DFT results

DFT (r2SCAN) predicts that Sr2NiAgAs2 in P-6m2 has an energy above hull of 68 meV/atom, a cohesive energy of 3.64 eV/atom, a states at Fermi level of 0.51 per eV per atom, an unenhanced Sommerfeld coefficient of 7.20 mJ/(mol K²) and a density of 5.82 g/cm³.
DFT (r2SCAN) gives CaAu$_6$Sn$_2$ in P4/mmm an energy above hull of 122 meV/atom, a cohesive energy of 3.46 eV/atom, a states at Fermi level of 0.29 per eV per atom, an unenhanced Sommerfeld coefficient of 6.21 mJ/(mol K²), a density of 12.46 g/cm³ and a formation energy with spin-orbit coupling of -0.219 eV/atom.
DFT (r2SCAN) predicts that LiCeCd$_6$ in P4/mmm has an energy above hull of 25 meV/atom, a cohesive energy of 1.73 eV/atom, a states at Fermi level of 0.37 per eV per atom, an unenhanced Sommerfeld coefficient of 6.96 mJ/(mol K²) and a density of 7.61 g/cm³.
DFT (r2SCAN) gives MnIr$_2$Ga$_8$ in C2/m an energy above hull of 102 meV/atom, a cohesive energy of 3.90 eV/atom, a states at Fermi level of 0.24 per eV per atom, an unenhanced Sommerfeld coefficient of 6.2 mJ/(mol K²), a density of 8.47 g/cm³ and a formation energy with spin-orbit coupling of -0.240 eV/atom.